Computed values

compound	symmetry	theory	remark	result
TaMnRu<sub>2</sub>	P4/mmm	DFT-r2SCAN	-	magnetic moment 0.00 μB/formula unit
CsErTe<sub>2</sub>	R-3m	DFT-r2SCAN	not the ground state; doubtful: the cell isn't fully relaxed	magnetic moment 2.99 μB per formula unit
Fr<sub>3</sub>NpF<sub>7</sub>	Cm	r2SCAN+U	-	magnetic moment 3.00 μB/formula unit
Cd<sub>4</sub>TeSe<sub>3</sub>	R3m	r2SCAN+rVV10	-	magnetic moment 0.00 μB per formula unit
Co<sub>2</sub>NiCuIn<sub>4</sub>	Pmm2	AM05	another spin order may be lower	magnetic moment per formula unit 0.60 μB
V<sub>5</sub>Ru<sub>3</sub>	Cmmm	DFT-r2SCAN	-	net magnetic moment 0.41 μB per formula unit
Mn2Fe5Pt3	P2/m	PBEsol+SOC	doubtful; another spin order may be lower	net magnetic moment 8.47 μB per formula unit
CeNiAs	P6<sub>3</sub>/mmc	DFT-r2SCAN	-	net moment per formula unit 0.95 μB
Mn<sub>3</sub>WO<sub>6</sub>	R3	DFT-PBE	-	net magnetic moment 5.0 μB/formula unit
KTe<sub>2</sub>O<sub>6</sub>	R-3m	DFT-r2SCAN	-	total spin moment per formula unit 0.00 μB
NbSeBr	P-4m2	r2SCAN+rVV10	-	magnetic moment 0.00 μB per formula unit
FeCoB2	Amm2	DFT-PBEsol	other calculations of this phase find no net moment	total spin moment 0.64 μB/formula unit
BaCo<sub>2</sub>Cl<sub>6</sub>	C2/c	r2SCAN+U+rVV10	-	net magnetic moment 0.00 μB per formula unit
CaNiO3	I4/mcm	vdW-DF2	-	net moment 0.00 μB/formula unit
KNaNiF<sub>4</sub>	Fmm2	DFT-PBEsol	-	total spin moment per formula unit 0.00 μB
NbMoS<sub>3</sub>Se	Cm	r2SCAN+D3(BJ)	-	total magnetic moment 0.46 μB/formula unit